DFT results

Task: estimate the r²SCAN with HSE06 band edges result for a film of YPt3 on Ge(001) (remark: this method failed its lab check).
Answer: electron injection barrier 0.68 eV and hole injection barrier -0.03 eV